Computed values

At the r²SCAN level, YPt2Ag (#123) shows a distance to the convex hull of 62 meV/atom, a cohesive energy E_c of 5.44 eV atom⁻¹, a total DOS at the Fermi energy of 0.15 per eV per atom, a bare Sommerfeld coefficient of 1.44 mJ/(mol K²), a density of 13.64 g/cm^3 and a SOC-corrected formation energy of -0.813 eV atom⁻¹. According to r2SCAN+rVV10, harmonic, B1 CdS has an upper-to-lower edge frequency ratio of the lowest phonon band gap (r2SCAN, 1 if no gap) of 1, a r2SCAN-calculated energy of zero-point motion of 27.3 meV/atom and a r2SCAN vibrational entropy at 298 K of 74.6 J/(mol K). Experiment gives CdS (P63mc) a standard entropy of 70 J/(mol K) (298 K). According to r²SCAN, Sc3ZnC (#74) has a distance to the convex hull of 0.0 meV/atom, a cohesive energy E_c of 4.76 eV atom⁻¹, a total DOS at the Fermi energy of 0.85 per eV per atom, a bare Sommerfeld coefficient of 9.95 mJ/(mol K²) and a density of 3.94 g/cm^3. At the r²SCAN level, TiPt8 (I4/mmm) shows a vibrational entropy S_vib at T = 50 K of 40.5 J/(mol K), a vibrational entropy S_vib at T = 100 K of 127.8 J/(mol K), a vibrational entropy S_vib at T = 200 K of 259.2 J/(mol K), a vibrational entropy S_vib at T = 298 K of 343.8 J/(mol K), a vibrational entropy S_vib at T = 600 K of 497.7 J/(mol K) and a vibrational entropy S_vib at T = 1000 K of 612.0 J/(mol K). According to r²SCAN, Gd5Sn4 (#62) has a distance to the convex hull of 0.0 meV/atom, a cohesive energy E_c of 4.53 eV atom⁻¹, a total DOS at the Fermi energy of 0.35 per eV per atom, a bare Sommerfeld coefficient of 7.47 mJ/(mol K²), a density of 8.08 g/cm^3 and a SOC-corrected formation energy of -0.855 eV atom⁻¹. At the PBEsol+DMFT level, layered perovskite Sr2RuO4 shows an electronic specific-heat coefficient γ of 18.368 mJ/(mol K²). In experiments on it, the Sommerfeld coefficient is 38.01 mJ/(mol K²) (K2NiF4 type). At the r2SCAN+rVV10 level, TiTaTe4 (#12) shows a distance to the convex hull of 18 meV/atom, a cohesive energy E_c of 4.49 eV atom⁻¹, a total DOS at the Fermi energy of 0.53 per eV per atom, a bare Sommerfeld coefficient of 7.56 mJ/(mol K²), a density of 7.46 g/cm^3 and a SOC-corrected formation energy of -0.607 eV atom⁻¹. At the PBEsol level, MgRh2Al (#123) shows a lowest optical phonon frequency at Γ (imaginary shown as negative) of 132.3 cm⁻¹, a direction-averaged CLTE at 300 K of 9.486 10⁻⁶/K, a CTE perpendicular to c at 300 K of 9.492 10⁻⁶/K, a c-axis coefficient of thermal expansion (CTE) at 300 K of 9.472 10⁻⁶/K, a mode-averaged Grüneisen parameter at T = 300 K of 1.796 and a molar heat capacity at constant pressure and 300 K of 91.48 J/(mol K). According to PBEsol+DMFT, Al2V2O7 (#15) has an electronic specific-heat coefficient γ of 95.15 mJ/(mol K²). According to r²SCAN, Hf4Fe3Rh (#47) has a distance to the convex hull of 45 meV/atom, a cohesive energy E_c of 5.95 eV atom⁻¹, a total DOS at the Fermi energy of 0.43 per eV per atom, a bare Sommerfeld coefficient of 8.08 mJ/(mol K²), a density of 12.77 g/cm^3 and a SOC-corrected formation energy of -0.350 eV atom⁻¹. According to PBEsol+DMFT, IrNiCu (#156) has an electronic specific-heat coefficient γ of 13.557 mJ/(mol K²). At the r²SCAN level, ZrPt2 (#139) shows a distance to the convex hull of 74 meV/atom, a cohesive energy E_c of 6.76 eV atom⁻¹, a total DOS at the Fermi energy of 0.50 per eV per atom, a bare Sommerfeld coefficient of 3.51 mJ/(mol K²), a density of 15.25 g/cm^3 and a SOC-corrected formation energy of -1.040 eV atom⁻¹.